Ni2RuRh3 intermetallic [Fddd, No. 70]
functional: r²SCAN + SOC
Ni orbital moment for magnetization along the c axis: 0.039 μ_B

cadmium hafnium bromide (CdHfBr6) [P-31c, No. 163]
functional: r²SCAN+rVV10
energy offset between the first and second valence bands: 0.00 eV

Fe3Cd intermetallic [Pm-3n, No. 223]
functional: r2SCAN meta-GGA
net magnetization: 2.1 Bohr magnetons per atom

ZnSiSb2 [I-42d]
functional: r²SCAN+rVV10
remark: with spin-orbit coupling
decomposition energy (negative if stable): 41 meV atom⁻¹

ScRuPdSn intermetallic [F-43m, No. 216]
functional: r2SCAN meta-GGA
remark: elastically unstable
elastic constant C11: 128 GPa
elastic constant C12: 176 GPa
elastic constant C44: 80.9 GPa

magnesium nickel germanide (MgNi15Ge4) [P4/mmm, No. 123]
functional: r2SCAN meta-GGA
average Bader volume per Mg atom: 4.7 Å3
average Bader volume per Ni atom: 11.3 Å3
average Bader volume per Ge atom: 12.3 Å3

strontium calcium tin nitride (Sr5Ca2Sn3N2) [Cmmm, No. 65]
functional: r2SCAN meta-GGA
nearest-neighbour bond length d(Sr–N): 2.42 Å
nearest-neighbour bond length d(Ca–N): 2.45 Å
nearest-neighbour Sn–Sn distance: 3.14 Å
nearest-neighbour bond length d(Sr–Sn): 3.48 Å

Y4MgRu2Cu [R-3m]
functional: r2SCAN meta-GGA
magnitude of the Ru quadrupole coupling constant: 7.09 MHz
maximum ruthenium nuclear quadrupole resonance (NQR) frequency: 2.13 MHz
Vzz(Cu): 0.81 ×10²¹ V/m²
electric field gradient asymmetry η at the copper nucleus: 0.00
magnitude of the Cu quadrupole coupling constant: 4.31 MHz
maximum copper nuclear quadrupole resonance (NQR) frequency: 2.15 MHz

Fe2Pt3 intermetallic [Fdd2, No. 43], (100) surface, t_film = 6.9 Å
functional: HSEsol
calculated energy gap: 0.0 eV

Nb5CrCN5 [Pm, No. 6], titanium on the niobium site (site 2 of 5), 1 out of 10
functional: r2SCAN meta-GGA
remark: not the ground state
cell parameter a: 4.366 Å
unit-cell parameter b: 4.358 Å
c lattice constant: 6.996 Å
⟨d⟩ from the doped site to its 6 NNs: 2.176 Å
change in average atomic volume: -0.872 %

Co2AlSn2 intermetallic [P-3m1, No. 164]
functional: HSE06 hybrid DFT
V/N: 16 Å³ per atom

lithium cadmium iodide (LiCdI3) [C2/m, No. 12]
functional: r²SCAN+rVV10
E_exf: 13.1 meV Å⁻²
E_exf: 41 meV atom⁻¹
ionisation energy I of the free-standing layer: 6.78 eV

silver indium aluminum selenide (Ag2InAlSe4) [I-4, No. 82], (102) surface, outermost layer Se, subsurface Ag2InAlSe2, from the bulk band edges
functional: HSE06 hybrid DFT
surface electron affinity (EA): 4.6 eV

nickel cobalt iron oxide (NiCoFeO4) [Imma, No. 74], T = 300 K
functional: r²SCAN+U
κph: 39 W/(m K)
phonon thermal conductivity of the isotopically pure crystal: 40 W/(m K)
lattice thermal conductivity at a crystallite size of 100 nm: 16 W/(m K)
lattice thermal diffusivity: 13 mm²/s
heat capacity at constant volume (Cv): 3.10 MJ/(m³ K)
heat-capacity-weighted relative anharmonic linewidth (% of phonon frequency): 0.57

TiCr intermetallic [P21/m, No. 11]
functional: r2SCAN meta-GGA
free-carrier plasma frequency: 2.55 eV
vF,rms: 2.40 ×10⁵ m/s
ρ·λ: 19.7 ×10⁻¹⁶ Ω m²
minimum plasma frequency: 2.06 eV
ωp,max: 2.82 eV
ρ × λ (best axis): 15.5 ×10⁻¹⁶ Ω m²

amorphous (In2O3)0.723(ZnO)0.214(Al2O3)0.062
functional: r²SCAN+rVV10
remark: a learned potential made the glass
density ρ: 6.56 g/cm3

copper cobalt tin sulfide (CuCoSnS4) [Imma, No. 74], T = 300 K
functional: r2SCAN meta-GGA
κL along a in a single 100 nm grain: 3.9 W/(m K)
grain-interior phonon thermal conductivity parallel to b at 100 nm grain size: 3.6 W/(m K)
single-grain lattice thermal conductivity κl (c axis, 100 nm grain): 3.1 W/(m K)

Ta2Nb2FePt intermetallic [Cmme, No. 67], superlattice with a 1 + 1 repeat
functional: DFT (PBEsol)
ΔEf: -0.3 eV atom⁻¹

barium scandium rhodium oxide (Ba2ScRhO6) [Fm-3m, No. 225]
functional: r2SCAN meta-GGA
nearest-neighbour bond length d(Rh–O): 1.97 Å
nearest-neighbour bond length d(Sc–O): 2.10 Å
nearest-neighbour bond length d(Ba–O): 2.87 Å

barium zinc oxysulfide [Cmcm, No. 63]
functional: r2SCAN meta-GGA
elastic constant C11: 136 GPa
elastic constant C12: 56.1 GPa
elastic constant C13: 22.2 GPa
elastic constant C22: 101 GPa
elastic constant C23: 30.7 GPa
elastic constant C33: 149 GPa

strontium tin carbide (SrSnC) [P4/nmm, No. 129]
functional: HSE06 hybrid DFT
ΔEf: 0.4 eV atom⁻¹

C13H13BrN2O3 [P-1, No. 2]
functional: r²SCAN+rVV10 shifted to the HSE06 gap
absorption threshold for vertical transitions at α = 1 μm⁻¹: 5.09 eV
calculated absorption onset relative to the band gap: 0.03 eV
absorption threshold for vertical transitions at α = 10 μm⁻¹: 5.17 eV
direct optical absorption coefficient α at λ = 589 nm: 0.00 per μm
limiting efficiency of a 0.5-micrometre-thick solar cell based on the direct absorption spectrum: 0.0 %

CaZn2As2(0001)/CdCN2(01-12) interface
functional: r²SCAN+rVV10 with HSE06 band edges
ΔEv (CaZn2As2 relative to CdCN2): 1.95 eV
ΔEc (CaZn2As2 relative to CdCN2): -0.44 eV

orthorhombic GeS [Pnma]
functional: the RPA on formation and cohesion (on r²SCAN's orbitals)
RPA cohesive energy: 3.55 eV atom⁻¹
observed: cohesive energy = 715 kJ/mol (heats of formation)